DFT results

When kesterite copper zinc tin sulfide is calculated with revPBE, the unit cell volume (Z = 2) is 336.0 Å³. We ran r2SCAN meta-GGA on Bi4Cs3Pt2Rb (No. 38) and found that its cell volume is 817.7 Å³, its number of atoms in the cell is 20 and its volume per atom is 40.89 Å³. When TaVO5 (P4/n) is calculated with r2SCAN meta-GGA, the unit cell volume is 181.7 Å³, the number of atoms in the cell is 14 and the volume per atom is 12.98 Å³. We ran r2SCAN meta-GGA on B2 AlIr (No. 221) and found that its unit cell volume is 26.81 Å³, its number of atoms in the cell is 2 and its volume per atom is 13.40 Å³. We ran r2SCAN meta-GGA on BiLuY (No. 129) and found that its unit cell volume (6 atoms) is 171.7 Å³ and its volume per atom is 28.61 Å³. We ran MACE-MPA-0 (machine-learned potential) on GeP2 (Pa-3) and found that its unit-cell volume (Z = 4) is 216.6 Å³ and its volume per atom is 18.05 Å³. We ran PET-MAD-S 1.6 (machine-learned potential) on O6RaSb2 (No. 12) and found that its unit cell volume (Z = 2) is 296.2 Å³. We ran HSE06 hybrid DFT on layered LiMoO2 (No. 166) and found that its cell volume V (hexagonal axes) is 105.3 Å³ and its number of formula units Z is 3. We ran r2SCAN-L on Ba4C3F (No. 221) and found that its volume of the unit cell is 194.4 Å³ and its number of formula units Z is 1. We ran WC on zinc-blende SiGe (F-43m) and found that its unit-cell volume (8 atoms) is 171.5 Å³. We ran r2SCAN meta-GGA on B2NiRu2 (No. 127) and found that its unit cell volume (Z = 2) is 96.30 Å³ and its volume per atom is 9.630 Å³. When TiCl4 (titanic chloride) (No. 13) is calculated with PBE+D3(BJ), the conventional cell volume is 248.0 Å³, the number of atoms in the cell is 10 and the volume per atom is 24.80 Å³.